DFT results

## HfTi2C3 (Immm), dilute Ca solute
r2SCAN meta-GGA results
solution energy of Ca relative to its pure element: 3.00 eV
enthalpy of dissolution per Ca atom at saturation: 3.46 eV
Ca-induced volume change per dopant atom: 4.3 Å^3